Simulation summary

GGA-PBEsol run on K₂Te [Fm-3m] finished: unit cell volume (Z = 4) = 529.6 Å³